At the r2SCAN level, Al2TaNbS8 [Immm] shows a density of 4.060 g/cm³, a mean distance to the nearest neighbour of 2.371 Å, a lattice constant a of 6.929 Å, a lattice constant b of 8.049 Å, a lattice constant c of 8.571 Å and a mean distance from the S site to its 3 nearest neighbours of 2.427 Å.